## NaNpSeS (R3m, rhombohedral)
r2SCAN+rVV10 results
Np–S nearest-neighbor distance: 2.82 Å
Np–Se nearest-neighbor distance: 2.92 Å
Na–Se nearest-neighbor distance: 2.99 Å

## SrGeS$_{2}$ (C2/m, monoclinic)
r2SCAN+rVV10 results
Ge–S nearest-neighbor distance: 2.21 Å
Sr–S nearest-neighbor distance: 2.95 Å

## ScNi$_{7}$ (Fm$\bar{3}$m, cubic)
r²SCAN results
smallest nickel–nickel separation d$_{min}$: 2.53 Å
Sc–Ni nearest-neighbor distance: 2.53 Å

## Ra$_{2}$NdPtO$_{6}$ (Fm$\bar{3}$m, cubic)
r²SCAN results
Pt–O nearest-neighbor distance: 1.99 Å
Nd–O nearest-neighbor distance: 2.31 Å
Ra–O nearest-neighbor distance: 3.05 Å

## KTiVF$_{6}$ (C2/c, monoclinic)
r2SCAN+U results
Ti–F nearest-neighbor distance: 1.98 Å
V–F nearest-neighbor distance: 2.08 Å
K–F nearest-neighbor distance: 2.65 Å

## C$_{3}$H$_{3}$N$_{3}$S$_{3}$ (P$\bar{1}$, triclinic)
r2SCAN+rVV10 results
H–N nearest-neighbor distance: 1.02 Å
C–N nearest-neighbor distance: 1.35 Å
C–S nearest-neighbor distance: 1.64 Å

## K$_{3}$PdO$_{2}$ (Pnnm, orthorhombic)
r²SCAN results
Pd–O nearest-neighbor distance: 1.95 Å
K–O nearest-neighbor distance: 2.59 Å

## AcBiPa$_{2}$O$_{8}$ (Pmmm, orthorhombic)
r²SCAN results
Pa–O nearest-neighbor distance: 2.31 Å
Bi–O nearest-neighbor distance: 2.45 Å
Ac–O nearest-neighbor distance: 2.51 Å

## FeRh2Ir (Cmmm)
r²SCAN results
Fe–Rh nearest-neighbor distance: 2.67 Å
Rh–Ir nearest-neighbor distance: 2.67 Å

## Zr$_{8}$Co$_{2}$Rh (C2/m, monoclinic)
r²SCAN results
Zr–Co nearest-neighbor distance: 2.38 Å
Zr–Rh nearest-neighbor distance: 2.75 Å

## Rb3KPd2As2 (Pm)
r2SCAN+rVV10 results
Pd–As nearest-neighbor distance: 2.43 Å
Rb–As nearest-neighbor distance: 3.40 Å
K–As nearest-neighbor distance: 3.42 Å
Rb–K nearest-neighbor distance: 3.46 Å

## C$_{16}$H$_{13}$ClINO (P$\bar{1}$, triclinic)
r2SCAN+rVV10 results
C–H nearest-neighbor distance: 1.08 Å
C–O nearest-neighbor distance: 1.23 Å
smallest carbon–carbon separation d$_{min}$: 1.35 Å
C–N nearest-neighbor distance: 1.37 Å
C–Cl nearest-neighbor distance: 1.73 Å
C–I nearest-neighbor distance: 2.09 Å

## Zr$_{7}$In (Fm$\bar{3}$m, cubic)
r²SCAN results
Zr–In nearest-neighbor distance: 3.19 Å
smallest zirconium–zirconium separation d$_{min}$: 3.19 Å

## CsAgTe (P$\bar{6}$m2, hexagonal)
r2SCAN+rVV10 results
Ag–Te nearest-neighbor distance: 2.77 Å
Cs–Ag nearest-neighbor distance: 3.91 Å

## Ag$_{2}$VO$_{2}$(AsO$_{4}$) (P$\bar{1}$, triclinic)
r²SCAN results
V–O nearest-neighbor distance: 1.62 Å
As–O nearest-neighbor distance: 1.68 Å
Ag–O nearest-neighbor distance: 2.22 Å

## BaRh$_{2}$Ga (R$\bar{3}$m, rhombohedral)
r²SCAN results
Rh–Ga nearest-neighbor distance: 2.57 Å
Ba–Rh nearest-neighbor distance: 3.00 Å